First-principles data

formula; symmetry; case; theory; remark; result; measured
KCuH2Se2O6Br; P2/c; -; r²SCAN; -; ΔE to next VB (same spin) 0.34 eV; -
LaNbO3(TeO3); P-1; -; r²SCAN; -; "density-of-states mass of conduction electrons 8.7 m₀; N_C (300 K) 6.4e+20 cm^-3; energy separation between the two lowest conduction bands 0.01 eV; effective mass of a hole (m*_h) 5.2 m₀; m_dh* 8.8 m₀; N_V (300 K) 6.6e+20 cm^-3"; -
TmFeO3; Pnma; -; r²SCAN+U; 4f levels left out; "energy above the convex hull 0.0 meV/atom; D_calc 8.27 g/cm3; non-4f contribution to the total magnetic moment 0.00 μB per formula unit"; density 8.15 g/cm³ (orthorhombic perovskite)
Ru2NbSc; P4/mmm; -; r²SCAN; -; ρλ along the worst axis 26.5 ×10⁻¹⁶ Ω m²; -
Ni16GeP5; P-1; (010) surface, no spin; r²SCAN; -; surface energy σ 1.8 J m⁻²; -
wolframite-type scandium tantalate; -; -; HSE06+BSE; -; "lowest direct exciton binding energy 0.678 eV; lowest bright exciton energy 5.307 eV; refractive index n at 589 nm with electron-hole interaction 2.261"; -
Al2RhNi; Fm-3m; -; SCAN; -; calculated VBM–CBM gap 0.0 eV; -
MoV4Ti; Cmmm; -; r²SCAN; -; "electronic DOS in a window of about ±0.4 eV centered on the Fermi energy 1.274 states/eV per atom; mixing energy relative to V5Mo and Ti5Mo in the Cmmm structure 19.58 meV/atom"; -
WScF6; R-3; at 300 K; r²SCAN+U; -; "percentage ratio of third-order to harmonic forces under classical thermal sampling 21; four-phonon percentage of the total scattering rate of heat-carrying phonons 16; Wigner coherence term as a percentage of total κ_L 8"; -
SnMg6O8; Fm-3m; -; r²SCAN; -; "energy above the convex hull 64 meV/atom; atomization energy per atom 5.11 eV atom⁻¹; D_calc 4.19 g/cm3; formation energy per atom including spin-orbit coupling -2.692 eV atom⁻¹"; -
Sc8As3Te4S; R-3m; -; r²SCAN; -; "stiffness coefficient c11 145 GPa; stiffness coefficient c12 39.1 GPa; stiffness coefficient c13 51.5 GPa; stiffness coefficient c33 136 GPa; stiffness coefficient c44 62.2 GPa; stiffness coefficient c14 -17.1 GPa"; -
glassy ZrO2-SiO2-Al2O3 (molar ratio 74.6:21.8:3.6); -; -; r²SCAN+rVV10; "a learned potential made the glass; this method failed its lab check; its conductivities tend to be low"; "diffuson thermal conductivity (Allen-Feldman) at 300 K 0.962 W/(m·K); thermal diffusivity α at 300 K 0.403 mm²/s"; -
Cs3Zr7BCl20; R-3c; -; r²SCAN+rVV10; -; "dE_g/dP 9.8 meV/GPa; calculated band-gap deformation potential dE_g/d ln V -0.23 eV; calculated dE_g^dir/d ln V -0.42 eV; bulk modulus (K) 23.2 GPa"; -
Dy21Cs6S34Cl; C2/m; -; r²SCAN+rVV10; -; "chlorine electric field gradient (V_zz) 0.04 ×10²¹ V/m²; η of the EFG at Cl 0.38; unsigned quadrupole coupling constant (QCC) of Cl 0.079 MHz; highest Cl NQR frequency 0.040 MHz"; -
NpInPb2Br8; P2/m; -; r²SCAN+U; -; "size of the spin moment per neptunium atom with spin-orbit interaction included 3.65 Bohr magnetons; net spin magnetic moment including spin–orbit interaction 3.88 μB per formula unit"; -
V2Pd9Cu; P4/mmm; -; r²SCAN; -; "average Bader volume per V atom 9.9 Å3; average Bader volume per Pd atom 15.7 Å3; average Bader volume per Cu atom 11.6 Å3"; -